Simulation summary

Calculations on TiNbNH [P3m1] with r2SCAN (remark: the crystal is unstable) yield an energy released on reaction with solid magnesium of 1.24 eV per Mg atom.